Computed values

ZnY3C3 (Pmma) by r2SCAN+rVV10 => lightness (L*) 65, CIELAB a* (+ red, − green) 7, b* 3, C*ab 8
Au3Ge (Imm2) by DFT (PBEsol) => ΔEf 0.04 eV per atom